Simulation summary

With r²SCAN, we obtain for AuBaMg₃ (space group Pm3̄m, No. 221) a plasma frequency of 2.86 eV, a rms Fermi velocity of 5.82 ×10⁵ m/s, a resistivity times mean free path of 38.0 ×10⁻¹⁶ Ω m² and a spin polarisation of current of 47 %.

Calculations on Ca₂Ga₃Pt₂Sn (space group Cm, No. 8) with r²SCAN yield a plasma frequency of 4.58 eV, a rms Fermi velocity of 7.02 ×10⁵ m/s, a resistivity times mean free path of 17.4 ×10⁻¹⁶ Ω m², a lowest plasma frequency of 3.86 eV, a highest plasma frequency of 5.52 eV and a resistivity times mean free path along best axis of 12.4 ×10⁻¹⁶ Ω m².

Calculations on Pt2SnSb (space group P-6m2) with r²SCAN yield a plasma frequency of 6.19 eV, a rms Fermi velocity of 9.27 ×10⁵ m/s, a resistivity times mean free path of 12.2 ×10⁻¹⁶ Ω m², a lowest plasma frequency of 5.02 eV, a highest plasma frequency of 6.70 eV and a resistivity times mean free path along best axis of 10.4 ×10⁻¹⁶ Ω m².

Calculations on C₃Ge₃Mo₂Nb₄ (space group C2/c, No. 15) with r²SCAN yield a plasma frequency of 3.50 eV, a rms Fermi velocity of 3.55 ×10⁵ m/s, a resistivity times mean free path of 15.3 ×10⁻¹⁶ Ω m², a lowest plasma frequency of 3.36 eV, a highest plasma frequency of 3.66 eV and a resistivity times mean free path along best axis of 14.1 ×10⁻¹⁶ Ω m².

With r²SCAN, we obtain for Al₁₂Cu₇Mg₂ (space group P6̄, No. 174) a plasma frequency of 4.71 eV, a rms Fermi velocity of 7.20 ×10⁵ m/s, a resistivity times mean free path of 17.7 ×10⁻¹⁶ Ω m², a lowest plasma frequency of 3.67 eV, a highest plasma frequency of 6.30 eV and a resistivity times mean free path along best axis of 10.6 ×10⁻¹⁶ Ω m².

With r²SCAN, we obtain for AlCrFe₂ (space group P4mm, No. 99) a plasma frequency of 2.03 eV, a rms Fermi velocity of 2.12 ×10⁵ m/s, a resistivity times mean free path of 28.8 ×10⁻¹⁶ Ω m², a lowest plasma frequency of 2.02 eV, a highest plasma frequency of 2.04 eV and a resistivity times mean free path along best axis of 27.4 ×10⁻¹⁶ Ω m².

Calculations on Ni₅S₈ (space group F4̄3m, No. 216) with r²SCAN yield a plasma frequency of 2.17 eV, a rms Fermi velocity of 2.69 ×10⁵ m/s and a resistivity times mean free path of 29.0 ×10⁻¹⁶ Ω m².

Calculations on AgHfZn₂ (space group Cmcm, No. 63) with r²SCAN yield a plasma frequency of 4.02 eV, a rms Fermi velocity of 4.41 ×10⁵ m/s, a resistivity times mean free path of 14.8 ×10⁻¹⁶ Ω m², a lowest plasma frequency of 3.55 eV, a highest plasma frequency of 4.47 eV and a resistivity times mean free path along best axis of 12.5 ×10⁻¹⁶ Ω m².

With r²SCAN, we obtain for LaNi₂Sn₂ (space group P2₁/m, No. 11) a plasma frequency of 4.13 eV, a rms Fermi velocity of 4.66 ×10⁵ m/s, a resistivity times mean free path of 14.1 ×10⁻¹⁶ Ω m², a lowest plasma frequency of 3.44 eV, a highest plasma frequency of 4.43 eV and a resistivity times mean free path along best axis of 12.1 ×10⁻¹⁶ Ω m².

With r²SCAN, we obtain for Y7Pd2Te2 (space group Imm2) a plasma frequency of 1.94 eV, a rms Fermi velocity of 2.33 ×10⁵ m/s, a resistivity times mean free path of 33.2 ×10⁻¹⁶ Ω m², a lowest plasma frequency of 1.03 eV, a highest plasma frequency of 3.00 eV and a resistivity times mean free path along best axis of 15.0 ×10⁻¹⁶ Ω m².

Calculations on NbCoRuGa (space group F-43m) with r²SCAN yield a plasma frequency of 2.81 eV, a rms Fermi velocity of 3.47 ×10⁵ m/s and a resistivity times mean free path of 22.3 ×10⁻¹⁶ Ω m².

Calculations on Au₄Ba₃Cu₂ (space group C2/m, No. 12) with r²SCAN yield a plasma frequency of 3.88 eV, a rms Fermi velocity of 7.10 ×10⁵ m/s, a resistivity times mean free path of 24.0 ×10⁻¹⁶ Ω m², a lowest plasma frequency of 3.02 eV, a highest plasma frequency of 4.27 eV and a resistivity times mean free path along best axis of 20.3 ×10⁻¹⁶ Ω m².